{"formula": "LaY₃Sc₄O₁₂", "sg": "Pm", "xc": "r²SCAN", "heat capacity Cv at 50 K [J/(mol K)]": 52, "heat capacity Cv at 100 K [J/(mol K)]": 156, "heat capacity Cv at 200 K [J/(mol K)]": 316, "heat capacity Cv at 298 K [J/(mol K)]": 396, "heat capacity Cv at 600 K [J/(mol K)]": 468, "heat capacity Cv at 1000 K [J/(mol K)]": 488}
{"formula": "Y₃Sb₅O₁₂", "sg": "I4̄3m", "xc": "r²SCAN", "heat capacity Cv at 50 K [J/(mol K)]": 80, "heat capacity Cv at 100 K [J/(mol K)]": 192, "heat capacity Cv at 200 K [J/(mol K)]": 332, "heat capacity Cv at 298 K [J/(mol K)]": 402, "heat capacity Cv at 600 K [J/(mol K)]": 470, "heat capacity Cv at 1000 K [J/(mol K)]": 488}